Simulation summary

| crystal | space group | case | theory | result |
|---|---|---|---|---|
| PtCu | P4mm | - | DFT-r2SCAN | volume 13.4 Å³ per atom |
| HfTiP | P-62m | (11-20) surface, ending in 2 Ti over 3 P | DFT-r2SCAN | work function 2.94 eV |